At the DFT-r2SCAN level, Ir2CuZn3 [P2/m] shows a unit-cell volume (6 atoms) of 79.52 Å³.

According to DFT-PBEsol, orthorhombic InGa3Sb4 [Amm2] has a unit-cell volume of 481.2 Å³, a number of formula units Z of 2 and a volume per atom of 30.08 Å³.

According to DFT-PBE, W has a unit-cell volume of 32.24 Å³ and a number of atoms in the cell of 2.

According to DFT-r2SCAN, orthorhombic K2BC3N3 [Fdd2] has a unit-cell volume of 1279 Å³, a number of formula units Z of 8 and a volume per atom of 17.76 Å³.

According to r2SCAN+U+rVV10, monoclinic Cr12Ge6O27Cl4F2 [C2] has a unit-cell volume of 1481 Å³ and a number of atoms in the cell of 102.

According to DFT-PBEsol, tetragonal Sn5As4P [I4/mmm] has a unit-cell volume of 457.4 Å³ and a number of formula units Z of 2.

At the DFT-PBEsol level, TiPt4Al [Cmmm] shows a unit-cell volume of 177.6 Å³ and a number of formula units Z of 2.

According to r2SCAN+rVV10, tetragonal SrNiPdAs2 [I4/mmm] has a unit-cell volume (20 atoms) of 362.2 Å³.